{"compound": "Zr2MnZn3", "space_group": "R-3m", "method": "r2SCAN meta-GGA", "distance to the convex hull [meV per atom]": 0.0, "atomization energy per atom [eV atom⁻¹]": 3.50, "Fermi-level density of states [per eV per atom]": 0.83, "unrenormalized Sommerfeld coefficient γ_0 [mJ/(mol K²)]": 11.76, "density [g/cm^3]": 7.18}
{"compound": "Sc4Ni2Ga5", "space_group": "P2/m", "method": "r2SCAN meta-GGA", "distance to the convex hull [meV per atom]": 109, "atomization energy per atom [eV atom⁻¹]": 4.19, "Fermi-level density of states [per eV per atom]": 0.53, "unrenormalized Sommerfeld coefficient γ_0 [mJ/(mol K²)]": 13.6, "density [g/cm^3]": 5.70}